PtPbSe2 (#164) | HSE06 | volume of the unit cell (Z = 3): 312.5 Å³ | volume per atom: 26.04 Å³
RbTl2NbSe4 (I-42m) | MACE-MPA-0 (machine-learned potential) | unit cell volume (Z = 2): 529.8 Å³
IrVO4 (#65) | CHGNet 0.3.0 (machine-learned potential) | volume of the unit cell (12 atoms): 128.0 Å³ | volume per atom: 10.67 Å³
BaSi2 (P4332) | PET-MAD-S 1.6 (machine-learned potential) | volume of the unit cell (Z = 4): 303.9 Å³
BaTlCs2Br6 (#14) | r2SCAN+rVV10 | volume of the unit cell: 810.2 Å³ | number of formula units Z: 2
Zn3Rh4Cr (#123) | r2SCAN | unit cell volume: 106.6 Å³ | number of formula units Z: 1
Pd4Sm3As4 (#71) | r2SCAN | unit cell volume (22 atoms): 425.7 Å³
NiCu2O2 (#15) | r2SCAN | volume of the conventional unit cell: 247.8 Å³ | number of atoms in the cell: 20 | volume per atom: 12.39 Å³
Ag2RuFeO8 (#82) | MACE-MPA-0 (machine-learned potential) | volume of the unit cell: 288.7 Å³ | number of atoms in the cell: 24 | volume per atom: 12.03 Å³
Ga5Co6Cr (#65) | r2SCAN | cell volume V: 279.6 Å³ | number of atoms in the cell: 24
perovskite sodium antimonate | r2SCAN | cell volume (20 atoms): 226.0 Å³
Pb2SnSTe2 (I4/mmm) | MACE-MPA-0 (machine-learned potential) | unit cell volume: 386.8 Å³ | number of formula units Z: 2
wolframite-type ScNbO4 (P2/c) | PBEsol | volume of the conventional unit cell (Z = 2): 138.4 Å³
WTl6O12 (#148) | revPBE0 | cell volume (hexagonal axes, Z = 3): 778.1 Å³
V4Mg2O9 (#15) | r2SCAN | unit cell volume (60 atoms): 597.0 Å³
GaMnTiC (#164) | r2SCAN | unit cell volume: 100.3 Å³ | number of formula units Z: 2
perovskite BaZrS3 (Pnma) | HSE06 | unit cell volume (Z = 4): 498.2 Å³
CdCuAgGeSeS3 (#1) | r2SCAN+rVV10 | cell volume V: 173.9 Å³ | number of atoms in the cell: 8
Hf4CN3 (#65) | HSE06 | conventional cell volume (Z = 2): 188.7 Å³
CoZrTaSi2 (#12) | r2SCAN | cell volume (Z = 4): 297.2 Å³
MgCa2Te2S (#71) | r2SCAN | volume of the conventional unit cell: 332.9 Å³ | number of formula units Z: 2
CoV5 (#10) | BEEF-vdW | cell volume V: 76.96 Å³ | number of atoms in the cell: 6
Pt2SnTiSe8 (#8) | r2SCAN+D3(BJ) | cell volume V (Z = 2): 559.7 Å³
NiSrGe (#62) | r2SCAN | unit-cell volume (12 atoms): 270.5 Å³
LiC32O4N2H33 (#1) | r2SCAN+D4 | unit-cell volume (72 atoms): 609.8 Å³
VCaB4 (#191) | PET-MAD-S 1.6 (machine-learned potential) | cell volume: 57.99 Å³ | number of atoms in the cell: 6
SnInSb (#216) | revTPSS | unit cell volume (Z = 4): 360.5 Å³ | volume per atom: 30.04 Å³
padmaite (BiPdSe) | PET-MAD-S 1.6 (machine-learned potential) | volume of the unit cell (12 atoms): 276.3 Å³
V12AsP3 (#202) | PBEsol | volume of the conventional unit cell: 776.5 Å³ | number of atoms in the cell: 64
B2 cesium fluoride | PBE | unit cell volume: 47.57 Å³ | number of atoms in the cell: 2
Ta7Ti9N24 (#148) | r2SCAN | volume of the unit cell (hexagonal axes): 1324 Å³ | number of formula units Z: 3
Hg3MgSeTe3 (#160) | PBEsol | unit-cell volume (hexagonal axes): 786.4 Å³ | number of formula units Z: 3